First-principles data

Calculations on Cu2ZnSnSe3S (Cm) with DFT (r2SCAN) yield a vibrational entropy at 50 K of 40.8 J/(mol K), a vibrational entropy at 100 K of 111.2 J/(mol K), a vibrational entropy at 200 K of 220.0 J/(mol K), a vibrational entropy at 298 K of 293.6 J/(mol K), a vibrational entropy at 600 K of 428.8 J/(mol K) and a vibrational entropy at 1000 K of 529.6 J/(mol K).
Calculations on monoclinic Sr3Pt4Ga7 intermetallic (#12) with DFT (r2SCAN) yield an energy above the ground-state hull of 84 meV atom⁻¹, an energy of cohesion of 4.19 eV atom⁻¹, a DOS(EF) of 0.34 per eV per atom, a Sommerfeld constant without mass enhancement of 11.2 mJ/(mol K²), a ρ_calc of 9.17 g/cm^3 and a formation enthalpy with spin-orbit coupling of -0.747 eV atom⁻¹.
Calculations on trigonal Ni2CoCuIn2 intermetallic (#156) with PBEsol+DMFT yield a Sommerfeld coefficient γ of 18.678 mJ/(mol K²).
With DFT (r2SCAN), we obtain for hexagonal titanium rhodium antimonide Ti6RhSb2 (#189) an energy above the ground-state hull of 50 meV atom⁻¹, an energy of cohesion of 4.83 eV atom⁻¹, a DOS(EF) of 0.73 per eV per atom, a Sommerfeld constant without mass enhancement of 15.48 mJ/(mol K²), a ρ_calc of 6.54 g/cm^3 and a formation enthalpy with spin-orbit coupling of -0.539 eV atom⁻¹.
With DFT (r2SCAN), we obtain for tetragonal thorium aluminum carbide Th3AlC3 (#123) an energy above the ground-state hull of 6 meV atom⁻¹, an energy of cohesion of 6.77 eV atom⁻¹, a DOS(EF) of 0.30 per eV per atom, a Sommerfeld constant without mass enhancement of 4.97 mJ/(mol K²), a ρ_calc of 9.46 g/cm^3 and a formation enthalpy with spin-orbit coupling of -0.458 eV atom⁻¹.
Calculations on CoNiGa2 (Fm-3m) with DFT (r2SCAN) yield an energy above the ground-state hull of 33 meV atom⁻¹, an energy of cohesion of 4.05 eV atom⁻¹, a DOS(EF) of 0.23 per eV per atom, a Sommerfeld constant without mass enhancement of 2.16 mJ/(mol K²) and a ρ_calc of 8.94 g/cm^3.
With DFT (r2SCAN), we obtain for trigonal Sc2Pd3Zn intermetallic (#164) an energy above the ground-state hull of 19 meV atom⁻¹, an energy of cohesion of 4.46 eV atom⁻¹, a DOS(EF) of 0.47 per eV per atom, a Sommerfeld constant without mass enhancement of 6.60 mJ/(mol K²) and a ρ_calc of 7.97 g/cm^3.
Calculations on hexagonal yttrium cobalt aluminum germanide Y3CoAl3Ge2 (#189) with DFT (r2SCAN) yield an energy above the ground-state hull of 0.0 meV atom⁻¹, an energy of cohesion of 4.73 eV atom⁻¹, a DOS(EF) of 0.27 per eV per atom, a Sommerfeld constant without mass enhancement of 5.67 mJ/(mol K²) and a ρ_calc of 5.32 g/cm^3.
With DFT (r2SCAN), we obtain for monoclinic Zn3SeS2 (#9) a vibrational entropy at 50 K of 20.4 J/(mol K), a vibrational entropy at 100 K of 62.4 J/(mol K), a vibrational entropy at 200 K of 136.2 J/(mol K), a vibrational entropy at 298 K of 188.4 J/(mol K), a vibrational entropy at 600 K of 288.6 J/(mol K) and a vibrational entropy at 1000 K of 364.2 J/(mol K).
Measurements on ThMoB4 (Cmmm) find a density of 9.05 g/cm³ (X-ray density, X-ray diffraction). With DFT (r2SCAN), we obtain for ThMoB4 (Cmmm) an energy above the ground-state hull of 0.0 meV atom⁻¹, an energy of cohesion of 6.66 eV atom⁻¹, a DOS(EF) of 0.33 per eV per atom, a Sommerfeld constant without mass enhancement of 4.62 mJ/(mol K²), a ρ_calc of 9.02 g/cm^3 and a formation enthalpy with spin-orbit coupling of -0.601 eV atom⁻¹.
Calculations on tetragonal indium selenide In2Se5 (#87) with r2SCAN+rVV10 yield a vibrational entropy at 50 K of 49.0 J/(mol K), a vibrational entropy at 100 K of 119.7 J/(mol K), a vibrational entropy at 200 K of 221.2 J/(mol K), a vibrational entropy at 298 K of 287.0 J/(mol K), a vibrational entropy at 600 K of 406.7 J/(mol K) and a vibrational entropy at 1000 K of 494.9 J/(mol K).
Calculations on Zr2TaRh (Cmmm) with PBEsol+DMFT yield a Sommerfeld coefficient γ of 8.604 mJ/(mol K²).
With DFT (r2SCAN), we obtain for tetragonal Y2Cu4Zn3Al intermetallic (#115) an energy above the ground-state hull of 72 meV atom⁻¹, an energy of cohesion of 3.49 eV atom⁻¹, a DOS(EF) of 0.52 per eV per atom, a Sommerfeld constant without mass enhancement of 12.2 mJ/(mol K²) and a ρ_calc of 6.50 g/cm^3.
With DFT (r2SCAN), we obtain for Zn-alloyed Cu10Sn3 (Zn site fraction 3/6 on the Sn sublattice) (remark: it fails the test of stability) a relative volume change upon formation from the pure elements of -4.58 %, a formation energy (E_form) of -0.0135 eV/atom and a signed distance to the convex hull of competing phases (negative if stable) of 0.0234 eV/atom.
With r2SCAN, quasi-harmonic to first order, at constant pressure, with the electrons' part, if any, we obtain for modderite (CoAs) a heat capacity at constant pressure at 300 K (r2SCAN) of 47.6 J/(mol K).
Calculations on triclinic Fe5Co2 intermetallic (#2) with DFT (r2SCAN) yield an energy above the ground-state hull of 43 meV atom⁻¹, an energy of cohesion of 4.79 eV atom⁻¹, a DOS(EF) of 0.36 per eV per atom, a Sommerfeld constant without mass enhancement of 6.02 mJ/(mol K²) and a ρ_calc of 8.23 g/cm^3.
With PBEsol+DMFT, we obtain for MoIr (P-6m2) a Sommerfeld coefficient γ of 3.888 mJ/(mol K²).
With PET-MAD, harmonic, at constant volume, on a structure that the potential relaxed and DFT didn't, we obtain for monoclinic RuAl2Sn4 intermetallic (#5) a lattice specific heat Cv at 298 K (harmonic phonons, ML potential) of 161.7 J/(mol K).
Calculations on tetragonal strontium cobalt titanium oxide Sr2CoTiO6 (#123) with r2SCAN+U yield an energy above the ground-state hull of 48 meV atom⁻¹, a DOS(EF) of 0.07 per eV per atom, a Sommerfeld constant without mass enhancement of 1.7 mJ/(mol K²) and a ρ_calc of 5.40 g/cm^3.
With DFT (r2SCAN), we obtain for orthorhombic LaAuIn intermetallic (#62) an energy above the ground-state hull of 33 meV atom⁻¹, an energy of cohesion of 4.08 eV atom⁻¹, a DOS(EF) of 0.77 per eV per atom, a Sommerfeld constant without mass enhancement of 5.46 mJ/(mol K²), a ρ_calc of 9.73 g/cm^3 and a formation enthalpy with spin-orbit coupling of -0.857 eV atom⁻¹.
With a learned potential, harmonic, on a structure that the potential relaxed and DFT didn't, we obtain for monoclinic Ba2Hf2(O2)F10 (#12) a first phononic band gap edge ratio from a machine-learned interatomic potential (upper/lower, 1 when there is no gap) of 1.04, a ZPE (MLIP) of 51.3 meV atom⁻¹ and a S_vib (298 K, MLIP) of 411 J/(mol K).
With r2SCAN+rVV10, we obtain for rhombohedral lanthanum bismuth sulfide La3BiS6 (#148) a vibrational entropy at 50 K of 48 J/(mol K), a vibrational entropy at 100 K of 130 J/(mol K), a vibrational entropy at 200 K of 264 J/(mol K), a vibrational entropy at 298 K of 355 J/(mol K), a vibrational entropy at 600 K of 523 J/(mol K) and a vibrational entropy at 1000 K of 650 J/(mol K).
Calculations on orthorhombic CaNi2In5 intermetallic (#71) with DFT (r2SCAN) yield an energy above the ground-state hull of 80 meV atom⁻¹, an energy of cohesion of 3.21 eV atom⁻¹, a DOS(EF) of 0.32 per eV per atom, a Sommerfeld constant without mass enhancement of 6.00 mJ/(mol K²) and a ρ_calc of 7.07 g/cm^3.
Calculations on Cu5Sn4 with cobalt occupying 3 out of 15 copper sites and bismuth occupying 5 out of 12 tin sites with DFT (r2SCAN) (remark: it fails the test of stability) yield a relative volume change upon formation from the pure elements of -10.4 %, a formation energy (E_form) of 0.0687 eV/atom and a signed distance to the convex hull of competing phases (negative if stable) of 0.095 eV/atom.
With DFT (r2SCAN), we obtain for Y3Cu2Ge3 (Cmcm) an energy above the ground-state hull of 52 meV atom⁻¹, an energy of cohesion of 4.74 eV atom⁻¹, a DOS(EF) of 0.36 per eV per atom, a Sommerfeld constant without mass enhancement of 6.72 mJ/(mol K²) and a ρ_calc of 6.49 g/cm^3.
Calculations on monoclinic Pd3Pt2Ga2 intermetallic (#12) with DFT (r2SCAN) yield an energy above the ground-state hull of 47 meV atom⁻¹, an energy of cohesion of 4.70 eV atom⁻¹, a DOS(EF) of 0.45 per eV per atom, a Sommerfeld constant without mass enhancement of 7.49 mJ/(mol K²), a ρ_calc of 13.54 g/cm^3 and a formation enthalpy with spin-orbit coupling of -0.492 eV atom⁻¹.
With r2SCAN+U, we obtain for orthorhombic barium lanthanum manganese oxide Ba2La2Mn4O11 (#65) a vibrational entropy at 50 K of 28 J/(mol K), a vibrational entropy at 100 K of 110 J/(mol K), a vibrational entropy at 200 K of 285 J/(mol K), a vibrational entropy at 298 K of 429 J/(mol K), a vibrational entropy at 600 K of 726 J/(mol K) and a vibrational entropy at 1000 K of 960 J/(mol K).
With self-consistent phonons (a learned potential corrected by r2SCAN+U, on DFT's structure as the potential relaxed it when warm), we obtain for cubic potassium niobium tungsten oxide KNbWO6 (#216) (temperature: 600) a SCPH vibrational Helmholtz free energy at T = 600 K (r2SCAN+U-corrected ML potential) of -55.8 meV atom⁻¹, a phonon entropy Sph(600 K) within SCPH (MLFF corrected to r2SCAN+U) of 307.8 J/(mol K) and an anharmonicity measure σ without zero-point motion at 600 K from SCPH with an r2SCAN+U-corrected potential of 0.58.
Calculations on Hf2SnN (R3m) with DFT (r2SCAN) yield an energy above the ground-state hull of 70 meV atom⁻¹, an energy of cohesion of 6.28 eV atom⁻¹, a DOS(EF) of 0.33 per eV per atom, a Sommerfeld constant without mass enhancement of 3.16 mJ/(mol K²), a ρ_calc of 12.24 g/cm^3 and a formation enthalpy with spin-orbit coupling of -1.087 eV atom⁻¹.
Calculations on rock salt SnP (#225) with DFT (r2SCAN) yield an orientation-averaged linear thermal expansion coefficient αL(300 K) of 16.74 ppm/°C, a Grüneisen coefficient at a temperature of 300 K of 2.201, a constant-pressure heat capacity at 300 K of 49.48 J/(mol K) and a S at 298.15 K of 71.48 J/(mol K).
Calculations on Mg4InGa (P4/mmm) with DFT (r2SCAN) yield an energy above the ground-state hull of 61 meV atom⁻¹, an energy of cohesion of 2.10 eV atom⁻¹, a DOS(EF) of 0.42 per eV per atom, a Sommerfeld constant without mass enhancement of 5.88 mJ/(mol K²) and a ρ_calc of 3.23 g/cm^3.
With DFT (r2SCAN), we obtain for orthorhombic ordered Hg0.25Zn0.75O (#31) an isochoric heat capacity CV at T = 50 K of 11.0 J/(mol K), an isochoric heat capacity CV at T = 100 K of 20.6 J/(mol K), an isochoric heat capacity CV at T = 200 K of 34.4 J/(mol K), an isochoric heat capacity CV at T = 298 K of 41.2 J/(mol K), an isochoric heat capacity CV at T = 600 K of 47.4 J/(mol K) and an isochoric heat capacity CV at T = 1000 K of 49.0 J/(mol K).